Calculated properties

Ag-site Sr (SrAg) in tetragonal Ag$_{2}$GeMgO$_{4}$ in I-4 (Wyckoff 2c, x = 0, y = 0.5, z = 0.25, at equilibrium with the competing phases the host would decompose into) was studied in r2SCAN with HSE06 band edges (remark: further charges may be stable), where its formation energy for E$_{F}$ in the middle of the band gap equals 0.66 eV.